Calculations on AgCuAl2Te4 (I-4) with r2SCAN+rVV10 yield a rms displacement along one axis at 298 K (Ag) of 0.152 Å, a rms displacement along one axis at 298 K (Cu) of 0.139 Å, a rms displacement along one axis at 298 K (Al) of 0.112 Å and a rms displacement along one axis at 298 K (Te) of 0.110 Å. With r²SCAN, we obtain for monoclinic CuBaSi2P3 (#11) a rms displacement along one axis at 298 K (Ba) of 0.120 Å, a rms displacement along one axis at 298 K (Cu) of 0.134 Å, a rms displacement along one axis at 298 K (Si) of 0.092 Å and a rms displacement along one axis at 298 K (P) of 0.098 Å. Calculations on monoclinic IrBa6P2Br3 (#12) with r2SCAN+rVV10 yield a rms displacement along one axis at 298 K (Ba) of 0.113 Å, a rms displacement along one axis at 298 K (Ir) of 0.125 Å, a rms displacement along one axis at 298 K (P) of 0.113 Å and a rms displacement along one axis at 298 K (Br) of 0.140 Å. With r2SCAN+rVV10, we obtain for rhombohedral C12H24INaO6 (#148) a rms displacement along one axis at 298 K (Na) of 0.128 Å, a rms displacement along one axis at 298 K (H) of 0.224 Å, a rms displacement along one axis at 298 K (C) of 0.167 Å, a rms displacement along one axis at 298 K (O) of 0.165 Å and a rms displacement along one axis at 298 K (I) of 0.229 Å. Calculations on ScInO3 (P63/mmc) with r²SCAN yield a rms displacement along one axis at 298 K (Sc) of 0.066 Å, a rms displacement along one axis at 298 K (In) of 0.069 Å and a rms displacement along one axis at 298 K (O) of 0.079 Å. With r²SCAN, we obtain for C14 Laves phase Cd2Yb a rms displacement along one axis at 298 K (Yb) of 0.109 Å and a rms displacement along one axis at 298 K (Cd) of 0.111 Å. Calculations on monoclinic AlPd2Ca2 (#15) with r²SCAN yield a rms displacement along one axis at 298 K (Ca) of 0.104 Å, a rms displacement along one axis at 298 K (Pd) of 0.096 Å and a rms displacement along one axis at 298 K (Al) of 0.097 Å. Calculations on monoclinic Ag(C4H4N2)(NO2) (#15) with r2SCAN+rVV10 yield a rms displacement along one axis at 298 K (Ag) of 0.178 Å, a rms displacement along one axis at 298 K (C) of 0.160 Å, a rms displacement along one axis at 298 K (O) of 0.214 Å, a rms displacement along one axis at 298 K (N) of 0.171 Å and a rms displacement along one axis at 298 K (H) of 0.220 Å.